Simulation summary

Q: What does Boltzmann equation in r²SCAN give for ThAlSbO6 (P312, no. 149)?
A: The share of the lattice thermal conductivity that is tunnelling between modes at 300 K by the Boltzmann equation in r2SCAN is 1.61 %, the ratio of the best direction's lattice thermal conductivity to the worst's at 300 K by the Boltzmann equation in r2SCAN is 1.01, the lattice thermal conductivity in its worst direction at 300 K by the Boltzmann equation in r2SCAN is 11.32 W/(m K), the mean width of the phonons, as a share of their frequency, at 300 K by the Boltzmann equation in r2SCAN is 1.05 % and the mean lattice thermal conductivity at 300 K by the Boltzmann equation in r2SCAN is 11.37 W/(m K).

Task: estimate the DFT-r2SCAN result for ZnAuYb (Pnma, no. 62).
Answer: mean Bader charge (Yb) 1.42 e, mean Bader charge (Au) -1.43 e and mean Bader charge (Zn) 0.00 e

Task: estimate the DFT-r2SCAN result for Ni13Al2 (P-1) (remark: metallic, and in good metals electrons carry most of the heat).
Answer: bulk over shear modulus 2.11, longitudinal sound speed 6.29 km/s, transverse sound speed 3.39 km/s, mean sound speed 3.78 km/s, Debye temperature 510 K and minimum lattice thermal conductivity 1.5 W/(m K)

Task: estimate the DFT-r2SCAN result for VSnSe2 (P63/mmc, no. 194).
Answer: states at Fermi level with spin-orbit coupling 0.42 per eV per atom

Task: estimate the DFT-r2SCAN result for Al2AgTa (P4/mmm, no. 123).
Answer: volume 16.1 Å³/atom

Task: estimate the DFT-r2SCAN result for Ga4FeCa (Pmma, no. 51).
Answer: energy of formation -0.27 eV/atom

Task: estimate the DFT-r2SCAN result for RhCaSi (P21/c, no. 14).
Answer: field gradient Vzz (Si) -3.71 ×10²¹ V/m² and field gradient's asymmetry (Si) 0.80

Task: estimate the r²SCAN+U result for W3KCl9 (P-31m, no. 162).
Answer: theoretical band gap 2.10 eV

Q: What does DFT-r2SCAN give for LiSb4F13 (I-4, no. 82)?
A: The nearest neighbours (Sb–F) is 1.96 Å and the nearest neighbours (Li–F) is 2.19 Å.

Q: What does r²SCAN+rVV10 give for CdH2SCl2 (Cmc21, no. 36)?
A: The mean Bader charge (Cd) is 1.14 e, the mean Bader charge (H) is 0.10 e, the mean Bader charge (S) is -0.06 e and the mean Bader charge (Cl) is -0.64 e.

Q: What does DFT-r2SCAN give for Pd4AgS (C2/c)?
A: The colour CIELAB (L*) is 78, the colour CIELAB (a*) is 0.00, the colour CIELAB (b*) is 1 and the colour CIELAB (C*) is 1.

Task: estimate the r²SCAN+rVV10 result for chalcopyrite cadmium tin phosphide (I-42d, no. 122).
Answer: density 4.83 g/cm³, energy above competing phases -31 meV/atom and cohesive energy 3.13 eV/atom
Experiment gives it a density of 4.853 g/cm³ (chalcopyrite, X-ray).

Q: What does r²SCAN with HSE06 band edges give for a manganese-for-zinc substitution in Zn4P6N12S (I-43m, no. 217)?
A: The zero phonon line (electron capture at charge +1) is 4.87 eV, the relaxation energy (electron capture at charge +1) is 0.48 eV, the mean phonon energy (electron capture at charge +1) is 91 meV, the lower bound on the Huang Rhys factor (electron capture at charge +1) is 5.3 and the emission peak if radiative (electron capture at charge +1) is 4.39 eV.

Task: estimate the optB88-vdW result for the (11-20) surface of FeCoNi2 (P-3m1) (4.9 Å film) (remark: doubtful: it includes the strain energy of another functional's geometry).
Answer: surface energy 2.78 J/m2

Task: estimate the r²SCAN shifted to the HSE06 gap result for perovskite calcium zirconium sulfide.
Answer: theoretical onset above band gap 0.14 eV, onset of direct absorption at 10 per μm 2.37 eV, direct absorption at 589 nm 0.52 per μm and efficiency of an ideal solar cell 0.5 μm thick by direct absorption 18.8 %

Task: estimate the r²SCAN with HSE06 band edges result for a hydrogen interstitial in Ta2Bi4O11 (P-1, no. 2).
Answer: zero phonon line (hole capture at charge -1) 2.82 eV and relaxation energy (hole capture at charge -1) 2.14 eV

Q: What does rev-vdW-DF2 give for CoW6Ta (P4/mmm, no. 123) (with the lattice vectors of TaW6Mo)?
A: The density of states within about 0.2 eV of the Fermi level is 0.741 states/eV per atom, the spin polarisation near the Fermi level is -17.35 % and the largest spin moment on one atom is 1.273 μB.

Q: What does r²SCAN+rVV10 give for Ba4PSe2Br (P2/m, no. 10)?
A: The energy of formation is -2.09 eV/atom.

Q: What does DFT-r2SCAN give for Zr8C3ON3 (R-3m, no. 166)?
A: The unscreened plasma energy of free electrons is 4.22 eV, the least unscreened plasma energy over polarisations is 3.73 eV, the lowest plasmon is 16.30 eV, the plasmonic quality −ε1/ε2 at 633 nm is 0.49, the sunlight absorbed by an opaque piece is 43 % and the daylight through a 10 nm film is 42 %.

Task: estimate the r²SCAN+rVV10 result for ordered NiSe0.5S0.5 (Pbcm, no. 57).
Answer: largest atomic moment 1.17 μB and magnetisation 0.00 T

Q: What does r²SCAN with HSE06 band edges give for a germanium-for-boron substitution in cristobalite-type boron phosphate (remark: further charges may be stable)?
A: The zero phonon line (hole capture at charge 0) is 5.41 eV, the relaxation energy (hole capture at charge 0) is 2.18 eV, the mean phonon energy (hole capture at charge 0) is 73 meV, the lower bound on the Huang Rhys factor (hole capture at charge 0) is 29.7 and the emission peak if radiative (hole capture at charge 0) is 3.24 eV.

Task: estimate the DFT-r2SCAN result for iridium-193 Mössbauer spectra of IrLaPO (P4/nmm, no. 129).
Answer: isomer shift against Ir metal (Ir) -0.50 mm/s

Q: What does r²SCAN+rVV10 give for NaBeTiTe3 (P21/m)?
A: The nearest neighbours (Be–Te) is 2.43 Å, the nearest neighbours (Ti–Te) is 2.74 Å and the nearest neighbours (Na–Te) is 3.23 Å.

Task: estimate the DFT-r2SCAN result for Sc2Zn16Ga (R3m).
Answer: permittivity at 633 nm (ε1) 3.0 and permittivity at 633 nm (ε2) 30

Q: What does DFT-HSE06 give for CuHg7 (Fmmm, no. 69) (with the lattice vectors of Ag7Cu)?
A: The theoretical band gap is 0.00 eV.

Q: What does DFT-r2SCAN give for Zn6Sb (P4/mmm, no. 123)?
A: The reflectance (450 nm) is 66 %, the reflectance (550 nm) is 70 %, the reflectance (633 nm) is 77 % and the reflectance (650 nm) is 77 %.

Q: What does DFT-r2SCAN give for PdYAs (P-62m, no. 189)?
A: The electrons per atom (filled shells, Y 4d) is 2.1, the electrons per atom (filled shells, Pd 4d) is 9.3, the band centre from the Fermi level (filled shells, Pd 4d) is -3.23 eV, the electrons per atom (filled shells, As 4s) is 1.5, the band centre from the Fermi level (filled shells, As 4s) is -11.75 eV and the electrons per atom (filled shells, As 4p) is 3.8.

Task: estimate the DFT-HSE06 result for IrZrP (Pnma, no. 62).
Answer: density of states within about 0.4 eV of the Fermi level 0.149 states/eV per atom

Task: estimate the DFT-r2SCAN result for the SrLaO4 (100) surface (Cm, no. 8) (O-terminated, with Sr beneath).
Answer: work function 3.55 eV

Q: What does r²SCAN+U give for VCu2K3Cl9 (P-3m1, no. 164)?
A: The theoretical whole band gap of the insulating spin is 0.91 eV.

Task: estimate the DFT-r2SCAN result for Zn6PdSr2 (P-3m1, no. 164).
Answer: resistivity times mean free path along worst axis 17.6 ×10⁻¹⁶ Ω m²

Task: estimate the r²SCAN+rVV10 result for RbLuO2(0001) [R-3m] on top of ZnF2(101) [P42/mnm].
Answer: work of separation 0.33 J/m², shortest distance across 2.90 Å and interface dipole -2.75 eV